Computed values

monoclinic NbAsO$_{4}$ (P2$_{1}$/c, #14) by r2SCAN+rVV10 -> net magnetic moment 0.00 μB per formula unit
cubic perovskite barium ruthenate by AM05 -> magnetic moment per formula unit 1.07 μB
tetragonal Ta$_{2}$SiB$_{2}$ (P4/mbm, #127) by DFT-PBE -> magnetic moment 0.00 μB per formula unit
monoclinic Na$_{2}$ZnMn$_{2}$O$_{6}$ (sodium zinc manganese oxide) (C2/m, #12) by r2SCAN+U -> total spin moment per formula unit 6.00 μB
quaternary Heusler CrFeCoGe by TM (remark: another spin order may be lower) -> magnetic moment 3.00 μB per formula unit
AgZnGaSe3 (Cm) by r2SCAN+rVV10 -> total spin moment 0.00 μB per formula unit
ScMn2FeIr4 (Cmmm) by DFT (r2SCAN) -> total magnetic moment 13.08 μB per formula unit
trigonal NaZr$_{8}$TaC$_{8}$Sb$_{2}$ (P3m1, #156) by DFT (r2SCAN) -> magnetic moment 0.00 μB per formula unit
orthorhombic intermetallic CuBi (Pmma, #51) by r2SCAN+rVV10 -> net magnetic moment 0.00 μB per formula unit
tetragonal intermetallic CoRuAl$_{2}$ (P4/mmm, #123) by DFT (r2SCAN) -> total magnetic moment 0.00 μB/formula unit
monoclinic La$_{2}$FeRhO$_{6}$ (lanthanum iron rhodium oxide) (P2$_{1}$/c, #14) by r2SCAN+U -> net moment 0.00 μB/formula unit
rhombohedral VMoF$_{6}$ (vanadium molybdenum fluoride) (R-3, #148) by DFT (r2SCAN) -> total magnetic moment 5.00 μB/formula unit